First-principles data

Within r2SCAN meta-GGA, alpha-alane is found to have a mean longitudinal polar phonon of 140 meV.

BaAgScSeS2 (Cmcm, no. 63) was studied in r2SCAN meta-GGA, where its mean longitudinal polar phonon equals 29 meV.

BaCaPb (Pnma) was studied in r2SCAN meta-GGA, where its mean longitudinal polar phonon equals 12 meV.

Within r2SCAN meta-GGA, La4Zr3O12 (P1, no. 1) is found to have a mean longitudinal polar phonon of 66 meV.

Ca2LaTaN4 (Pmn21, no. 31) was studied in r2SCAN meta-GGA, where its mean longitudinal polar phonon equals 61 meV.

FeGeS (P21/c, no. 14) was studied in r2SCAN meta-GGA, where its mean longitudinal polar phonon equals 40 meV.

CuAlGeTe4 (I-4, no. 82) was studied in r2SCAN+rVV10 and r2SCAN, where its mean longitudinal polar phonon equals 24 meV.

Within r2SCAN+rVV10 and r2SCAN, In4SiS4 (Cc, no. 9) is found to have a mean longitudinal polar phonon of 18 meV.